Formula; Space group; Functional; Hole deformation potential [eV]
ilmenite-type O₃SnTi; R-3, #148; strained cells' levels (r2SCAN, without spin-orbit coupling); 3.9